Calculated properties

DFT (r2SCAN) gives crystalline Ru3Pt on amorphous Al2O3 (remark: a learned potential made the glass) a work function of the parted electrode of 5.201 eV and a unrelaxed work of separation of 1.422 J/m². DFT (r2SCAN) predicts that a dilute La impurity in tetragonal YZr$_{2}$N$_{3}$ in I4/mmm, #139 has a heat of solution of La of -1.11 eV, a heat of solution of La at saturation of 0.55 eV and a change of volume by one atom of La of 11.4 Å³. HSE06 + SOC gives electrons in K2Zn(NH2)4 in P-1 a Seebeck coefficient at 600 K (doping 1e+18 per cm³) of -482 μV/K, a Seebeck coefficient at 600 K (doping 1e+19 per cm³) of -286 μV/K and a Seebeck coefficient at 600 K (doping 1e+20 per cm³) of -116 μV/K. DFT (r2SCAN) predicts that monoclinic MnSc$_{2}$Se$_{4}$ in C2/m, #12 (for T = 600 K) has a lattice thermal conductivity within one 100 nm grain (a) of 0.94 W/(m K), a lattice thermal conductivity within one 100 nm grain (b) of 1.7 W/(m K) and a lattice thermal conductivity within one 100 nm grain (c) of 1.2 W/(m K).